trigonal N2 Sc1 Y1 [P3m1, #156], lattice fixed to that of YAlN<sub>2</sub> / LDA / m<sub>e</sub>* 0.58 m_e